Computed values

PBEsol run on NbRuIrCo (space group Pmmm), 4.5 GPa finished: lowest zone-centre optic mode frequency (negative when imaginary) = 150.6 cm-1
PET-OMat-S (machine-learned potential) run on CaAu3Si (space group I4mm) finished: lowest zone-centre optic mode frequency (negative when imaginary) = 42.97 cm-1
r2SCAN+D3(BJ) run on TiPtSe3Te (space group P3m1), lattice fixed to that of HfPtSe3Te finished: lowest zone-centre optic mode frequency (negative when imaginary) = 19.66 cm-1
LDA run on Pb2CaSbBr2Cl (space group P4/mmm) finished: lowest zone-centre optic mode frequency (negative when imaginary) = 15.78 cm-1
LDA run on Ta3Pd (space group Pm-3n) finished: lowest zone-centre optic mode frequency (negative when imaginary) = 87.19 cm-1
SevenNet-0 (machine-learned potential) run on MnAu3Cd (space group P21/m) finished: lowest zone-centre optic mode frequency (negative when imaginary) = 33.86 cm-1
LDA run on NaAlAsH (space group P63mc) finished: lowest zone-centre optic mode frequency (negative when imaginary) = 62.79 cm-1
HSE06 run on YPtAl (space group P-62m) finished: lowest zone-centre optic mode frequency (negative when imaginary) = 77.60 cm-1
HSE06 run on ordered Ba0.5Sr0.5F (space group R-3m), under biaxial strain of +3% in the (0001) plane, other dimensions fixed finished: lowest zone-centre optic mode frequency (negative when imaginary) = 67.40 cm-1
r2SCAN+D3(BJ) run on MgAu2F8 (space group C2/m), under biaxial strain of -4.5% in the (001) plane, other dimensions fixed finished: lowest zone-centre optic mode frequency (negative when imaginary) = -45.26 cm-1
HSE06 run on V5Cu (space group Cmmm) finished: lowest zone-centre optic mode frequency (negative when imaginary) = 134.9 cm-1
r2SCAN run on L12 Mn3Pt (space group Pm-3m) finished: lowest zone-centre optic mode frequency (negative when imaginary) = 135.8 cm-1
rVV10 run on Na2MoBr6 (space group R-3), [11-20] axis strained uniaxially by -1.5% finished: lowest zone-centre optic mode frequency (negative when imaginary) = 31.44 cm-1
r2SCAN run on Zr2C (space group P-31m) finished: lowest zone-centre optic mode frequency (negative when imaginary) = 72.08 cm-1
r2SCAN run on MoN2 (molybdenum dinitride) (space group P63/mmc) finished: lowest zone-centre optic mode frequency (negative when imaginary) = 160.0 cm-1, Tr(κL)/3 at room temperature = 122.3 W/(m K), κph(300 K) perpendicular to the c axis = 116.3 W/(m K), lattice thermal conductivity parallel to c (300 K) = 134.3 W/(m K), mean κ_lat of the monoisotopic crystal at room temperature = 170.3 W/(m K)
PET-MAD-S 1.6 (machine-learned potential) run on NaIn3Sb2Te2 (space group P-4m2) finished: lowest zone-centre optic mode frequency (negative when imaginary) = 26.74 cm-1